DFT results

At the DFT (r2SCAN) level, HfNbCo₃Ga (space group R3m, #160) shows a net magnetic moment of 5.62 μB per formula unit.